crystal; symmetry; functional; unit cell volume [Å³]; number of atoms in the cell
ScTiVIr2; I-4m2; vdW-DF3-opt2; 176.7; 10